Computed values

Calculations on InCu5Th (Pnma) with DFT-r2SCAN yield a magnitude of the In quadrupole coupling constant of 108 MHz and a highest NQR transition frequency for In of 17.9 MHz.
With r2SCAN+rVV10, we obtain for C6H6AgNO3S (P21/c) an elastic modulus c11 of 53.9 GPa, an elastic modulus c12 of 24.1 GPa, an elastic modulus c13 of 20.6 GPa, an elastic modulus c22 of 36.1 GPa, an elastic modulus c23 of 21.7 GPa and an elastic modulus c33 of 30.6 GPa.